Simulation summary

formula, space group, functional, calculated electronic band gap [eV]
alluaudite-type KCu₄(AsO₄)₃, -, DFT-HSE06, 3.80
hexagonal TiCo₃B₂, "P6/mmm, #191", vdW-DF2, 0.00
cubic Ba₃GaO, "Pm3̄m, #221", r²SCAN+D4, 0.00
tetragonal Cs₄(SH)₂Se, "I4/mmm, #139", DFT-HSE06, 2.89
hexagonal MoTeSe, "P6₃mc, #186", DFT-HSE06, 1.15
monoclinic PbZrO₃, "P2₁/m, #11", B1WC, 3.88
tetragonal Ba₂Al₄Ge₃Si, "P4̄m2, #115", DFT-HSE06, 0.00
Ba2Cu2PaSe5, C2/m, DFT-HSE06, 1.36